First-principles data

CaLaIn4 [Imm2, #44] by DFT-r2SCAN => lowest zone-center optical phonon frequency (negative if imaginary) 34.20 1/cm
black orthorhombic CsPbI3, -0.8% [100] uniaxial strain by DFT-r2SCAN => lowest zone-center optical phonon frequency (negative if imaginary) 16.72 1/cm
TaMo2Ga [P4/mmm, #123] by DFT-PBEsol => lowest zone-center optical phonon frequency (negative if imaginary) 144.0 1/cm, ρab (phonon-limited, 300 K) 43.37 μΩ-cm, e-ph resistivity at 300 K (I ∥ c) 15.17 μΩ-cm, λ 0.446, electronic mean free path at T = 300 K 4.788 nm
CrB-type MoB, under biaxial strain of +3.6% in the (100) plane, other dimensions fixed by MACE-MPA-0 (machine-learned potential) => lowest zone-center optical phonon frequency (negative if imaginary) 115.1 1/cm
β-TiCu3, -1% [010] uniaxial strain by DFT-PBEsol => lowest zone-center optical phonon frequency (negative if imaginary) 118.9 1/cm
Mo2N [R-3m, #166] by DFT-r2SCAN => lowest zone-center optical phonon frequency (negative if imaginary) 128.2 1/cm
L12 Ni3Co by DFT-HSE06 => lowest zone-center optical phonon frequency (negative if imaginary) 197.9 1/cm
LaNiGe2Sn [I4mm, #107] by DFT-r2SCAN => lowest zone-center optical phonon frequency (negative if imaginary) 85.88 1/cm
Mn2SiMoC4 [P3m1, #156] by PET-OMat-S (machine-learned potential) => lowest zone-center optical phonon frequency (negative if imaginary) 61.38 1/cm
Cr2AlB [P63/mmc], +0.8% uniaxial strain along [11-20] by DFT-r2SCAN => lowest zone-center optical phonon frequency (negative if imaginary) 119.2 1/cm
Sc3Bi2 [R-3m, #166] by PET-OMAD-S (machine-learned potential) => lowest zone-center optical phonon frequency (negative if imaginary) 56.26 1/cm
K4Cu4SeS3 [Imm2], +1.2% biaxial strain in the (010) plane by DFT-HSE06 => lowest zone-center optical phonon frequency (negative if imaginary) 57.22 1/cm